Crystal & Space group & System & Method & Remark & Electronic heat capacity coefficient γ [mJ/(mol K²)] & lab value \\
\hline
W$_{2}$MoSi & No. 131 & - & PBEsol+DMFT & - & 4.400 & - \\
VS$_{2}$ & No. 166 & - & PBEsol+DMFT & - & 10.245 & - \\
CoPdNi$_{2}$ & No. 160 & (0001) in-plane biaxial strain of +1.2% & PBEsol+DMFT & - & 88.12 & - \\
ZrTaTi$_{2}$V$_{2}$Ru$_{2}$ & No. 115 & - & PBEsol+DMFT & - & 67.984 & - \\
V$_{2}$Pt$_{3}$S$_{4}$Se$_{6}$ & No. 156 & (0001) in-plane biaxial strain of -0.75% & PBEsol+DMFT & - & 100.88 & - \\
TcPdO$_{4}$ & No. 14 & - & PBEsol+DMFT & - & 14.100 & - \\
hexagonal Ni$_{2}$P & - & - & PBEsol+DMFT & - & 5.328 & - \\
HfTiCN & No. 109 & - & PBEsol+DMFT & - & 2.904 & - \\
Ti5Te6Se2 & C2/m & - & PBEsol+DMFT & - & 34.87 & - \\
Ti$_{3}$Zn$_{2}$O & No. 213 & (001)-oriented surface, 5.1 Å slab & PBEsol+DMFT & - & 21.684 & - \\
VW & No. 65 & (100)-oriented surface, 4.6 Å slab & PBEsol+DMFT & - & 10.334 & - \\
VIrCo & No. 194 & - & PBEsol+DMFT & - & 5.994 & - \\
WMoGe$_{4}$ & No. 65 & - & PBEsol+DMFT & - & 3.036 & - \\
WPd$_{4}$ & No. 87 & - & PBEsol+DMFT & - & 9.750 & - \\
HfTiSe$_{2}$Te$_{2}$ & No. 164 & - & PBEsol+DMFT & - & 6.474 & - \\
CoRu$_{2}$Fe & No. 123 & - & PBEsol+DMFT & - & 17.284 & - \\
ErFe2Si2 & I4/mmm & - & PBEsol+DMFT & - & 15.985 & - \\
Ir$_{5}$Co$_{4}$ & No. 139 & - & PBEsol+DMFT & not the ground state & 49.383 & - \\
Ti6O & Cmmm & - & PBEsol+DMFT & - & 17.185 & - \\
VCo$_{3}$Al$_{2}$ & No. 123 & -2.4% axial strain in the [001] direction & PBEsol+DMFT & - & 37.194 & - \\
V4GeSiN2 & P-6m2 & - & PBEsol+DMFT & - & 25.656 & - \\
HfNiGe & No. 62 & - & PBEsol+DMFT & - & 1.221 & - \\
MoPt$_{2}$Ag & No. 123 & (110)-oriented surface, 3.9 Å slab & PBEsol+DMFT & - & 7.556 & - \\
HfNb$_{2}$VN$_{4}$ & No. 156 & - & PBEsol+DMFT & - & 4.536 & - \\
Sc$_{3}$Ru$_{3}$Ge$_{2}$Si & No. 189 & - & PBEsol+DMFT & - & 6.786 & - \\
V3Cu & Cmmm & - & PBEsol+DMFT & - & 10.888 & - \\
WV4 & I4/m & -1% biaxial strain in the (001) plane & PBEsol+DMFT & - & 20.645 & - \\
SrLaCo & No. 63 & (100)-oriented surface, 7.8 Å slab & PBEsol+DMFT & - & 14.142 & - \\
Hf$_{2}$Zr$_{4}$TiVN$_{4}$ & No. 44 & - & PBEsol+DMFT & - & 14.93 & - \\
Ni$_{5}$Ag$_{3}$ & No. 69 & -3.6% axial strain along [100] at fixed cross-section & PBEsol+DMFT & - & 115.12 & - \\
Nb & No. 229 & - & PBEsol+DMFT & - & 3.870 & Sommerfeld coefficient = 7.8 mJ/(mol K²) (normal state, critically selected value, low-temperature calorimetry) \\
PtNiSi$_{4}$ & No. 166 & - & PBEsol+DMFT & - & 4.380 & - \\